With PET-MAD, harmonic, at constant volume, on a structure that the potential relaxed and DFT didn't, we obtain for W2HfO6 in P21/c, monoclinic a harmonic heat capacity at 298 K by a learned potential of 170.1 J/(mol K).
Calculations on CuCOPF6 in P213, cubic with a learned potential, harmonic, at constant volume, without any electrons' part, on a structure that the potential relaxed and DFT didn't yield a harmonic heat capacity at 298 K by a learned potential of 179 J/(mol K).